Computed values

Q: What does PBE give for orthorhombic neodymium chromium nitride (Nd$_{2}$CrN$_{3}$) in Immm?
A: The cell volume is 172.8 Å³ and the number of atoms in the cell is 12.